Compound; Symmetry; Functional; r2SCAN electron-phonon resistivity at 300 K in the lowest-resistivity direction [uOhm cm]
Ti3WMo2B4; #38; r2SCAN; 9.65